Crystal & Space group & Theory & Mean imaginary part of the interband dielectric function from 800 to 2500 nm \\
\hline
BaPt2Au4 & I4/mmm & DFT (r2SCAN) & 31 \\
TiCu2 & I4/mmm, no. 139 & DFT (r2SCAN) & 30 \\
Hf4NiGe4 & C2/m, no. 12 & DFT (r2SCAN) & 29 \\
Nb5Rh6Ga & Immm, no. 71 & DFT (r2SCAN) & 58 \\
ScNiAl5 & P4/mmm & DFT (r2SCAN) & 17 \\
Zr6IrC4 & Cmcm, no. 63 & DFT (r2SCAN) & 40 \\
Zr2Ni3AuAl2 & P3m1, no. 156 & DFT (r2SCAN) & 25 \\
Mg2Rh2Si & P4/mbm, no. 127 & DFT (r2SCAN) & 8.7 \\
Ti4Ge2CN & P-3m1, no. 164 & DFT (r2SCAN) & 29 \\
PaSc2Co2 & Immm & DFT (r2SCAN) & 28 \\
Nb2WGa2 & P4/mbm & DFT (r2SCAN) & 42 \\
Ti3NiIr2ZnAl2 & Amm2, no. 38 & DFT (r2SCAN) & 31 \\
Pd6BP & R-3, no. 148 & DFT (r2SCAN) & 38 \\